First-principles data

| Crystal | Space group | Case | Theory | Remark | Result | measured |
|---|---|---|---|---|---|---|
| zinc-blende CdSe | F4̄3m | (110)-plane biaxial strain: +1% | r²SCAN | - | density 5.442 g/cm³; mean distance to the nearest neighbour 2.664 Å; shortest distance from Se to its first shell of neighbours 2.664 Å; longest distance from Se to its first shell of neighbours 2.670 Å; strain normal to the (110) plane -0.995 % | unstrained CdSe (zinc blende, F-43m): density 5.66 g/cm³ |
| non-crystalline TiO₂ | - | rhodium incorporated on the titanium site (Rh_Ti), averaged over sites | HSE06 | this method missed its lab check; a learned potential made the glass | vertical level above valence band (charge -1 to 0) 1.14 eV; vertical level below conduction band (charge -1 to 0) 3.10 eV; vertical level above valence band (charge -2 to -1) 1.67 eV; vertical level below conduction band (charge -2 to -1) 2.57 eV; vertical level above valence band (charge -3 to -2) 2.47 eV; vertical level below conduction band (charge -3 to -2) 1.76 eV | - |
| Pd5BiAs | P4/mmm | - | r²SCAN | - | density 11.35 g/cm³; energy above competing phases 2 meV/atom; cohesive energy 3.99 eV/atom; states at Fermi level 0.65 per eV per atom | - |
| Ni2SiO4 | Pnma | at 600 K | r2SCAN+U | - | lattice thermal conductivity (a) 4.2 W/(m K); lattice thermal conductivity (b) 6.3 W/(m K); lattice thermal conductivity (c) 7.5 W/(m K) | - |
| cobalt tin fluoride (CoSnF₆) | R3̄ | - | r²SCAN | - | formation energy -2.6 eV per atom | - |
| intermetallic NiPd₃Zn | C2/c | - | r2SCAN + SOC | - | orbital moments (spins along b, Ni) 0.072 μB | - |
| calcium silver germanide (CaAg₂Ge₂) | I4/mmm | - | anisotropic Eliashberg theory in r2SCAN | - | superconducting temperature by anisotropic Eliashberg theory in r2SCAN, with any correction for spin-orbit coupling 0.0 K | - |
| lanthanum manganese scandium oxide (LaMn₃Sc₄O₁₂) | Im3̄ | - | r2SCAN+U | - | mean spins with what they induce (Mn) 4 μB | - |
| lanthanum palladium silicide (La₄Pd₃Si) | Pmm2 | - | r²SCAN | - | permittivity at 633 nm (ε1) -2.2; permittivity at 633 nm (ε2) 16 | - |
| calcium manganese phosphide (Ca₅MnP₄) | Cm | - | r²SCAN | - | distance to the next valence band of its spin 0.02 eV | - |
| copper magnesium gallium selenide (CuMg₂GaSe₄) | I4̄2m | silicon incorporated on the gallium sublattice (Si_Ga) | r2SCAN with HSE06 band edges | further charges may be stable | transition level above valence band (+1/-1) 2.07 eV; transition level below conduction band (+1/-1) 0.15 eV | - |
| scandium indium aluminum nitride (Sc₂In₂AlN₅) | R3m | cell parameters taken from Sc₂Ga₂AlN₅ | PBEsol | without LO-TO splitting | highest zone-center phonon frequency 753 cm⁻¹ | - |
| intermetallic HfNb₄Mn₅ | P4/mmm | - | r²SCAN | - | mean Bader basin volume (Hf) 13.8 Å³; mean Bader basin volume (Nb) 14.3 Å³; mean Bader basin volume (Mn) 14.7 Å³ | - |
| ZrCl2 | P-1 | - | r2SCAN+rVV10 | - | largest spin moment within a sphere 0.17 μB | - |
| rubidium tin fluoride (Rb₃SnF₇) | Cm | - | r²SCAN | - | nearest neighbours (Sn–F) 1.99 Å; nearest neighbours (Rb–F) 2.68 Å | - |
| LaNi2AsP | P4/nmm | - | r²SCAN | - | colour CIELAB (L*) 73; colour CIELAB (a*) -1; colour CIELAB (b*) -1; colour CIELAB (C*) 1 | - |